r2SCAN+U+rVV10 gives Rb3Hg2NiCl9 (#164) a nickel electric field gradient (Vzz) of 0.072 ×10²¹ V/m², a magnitude of e²qQ/h at the Ni site of 0.281 MHz and a Ni NQR frequency ν_NQR (highest line) of 0.162 MHz.
r2SCAN gives YCu4Si2 (#136) a mass density of 6.60 g/cm³, a decomposition energy (negative if stable) of 54 meV per atom, a crystal binding energy relative to isolated atoms of 4.55 eV atom⁻¹ and a total density of states (TDOS) at EF of 0.32 per eV per atom.